Computed values

formula, space group, case, method, result
ZrV2B6, P6/mmm, -, r²SCAN, phonon-limited in-plane resistivity ρab at 300 K 12.80 μΩ-cm; ρph(300 K) along c 11.26 μΩ-cm; EPC constant λ 0.335; electron mean free path λ (300 K) 8.613 nm
SrB2S4, "P21/c, #14", T/K = 600, r²SCAN, frequency at which the normalised accumulated lattice thermal conductivity reaches 50% 50 1/cm; frequency at which the normalised accumulated lattice thermal conductivity reaches 90% 318 1/cm
SrAu2Zn2, I4/mmm, -, GGA-PBEsol, lowest optical phonon frequency at Γ (imaginary shown as negative) 59.76 1/cm; phonon-limited in-plane resistivity ρab at 300 K 11.88 μΩ-cm; ρph(300 K) along c 21.25 μΩ-cm; EPC constant λ 0.403; electron mean free path λ (300 K) 9.707 nm
SmCuW2O8, P-1, -, r²SCAN, B/G ratio 2.30; P-wave velocity VP 4.65 km/s; vt 2.44 km/s; average speed of sound 2.73 km/s; θD 346 K; amorphous limit of the lattice thermal conductivity 0.96 W/mK
Ca2Au3ZnSi4, P-4m2, -, r²SCAN, N(EF) 0.26 per eV per atom
cubic perovskite RbPbCl3, -, -, HSE, calculated density 3.621 g/cm^3; mean distance to the closest neighbouring atom 3.074 Å; a 5.677 Å; min. NN distance for Pb 2.839 Å
CsV2O5, P21/c, -, r²SCAN+U, "pressure coefficient of the band gap dE_g/dP -25.7 meV/GPa; calculated change in band gap per unit volumetric strain 0.59 eV; calculated aV (lowest direct gap) 0.60 eV; normalized volume derivative of the magnetic moment, (V/M)(dM/dV) 0.01; bulk modulus (K) 23.2 GPa"
NiZrF6, "Fm-3m, #225", under biaxial strain of +0.75% in the (001) plane, PET-OMat-S (machine-learned potential), lowest optical phonon frequency at Γ (imaginary shown as negative) 22.32 1/cm